crystal, space group, theory, shear modulus μ [GPa], elastic modulus [GPa], lab value
AlPO4, P21, DFT-r2SCAN, 20, 44, "AlPO4 (berlinite, P3121): shear modulus = 33 GPa (single crystal, 298 K, isotropic average)"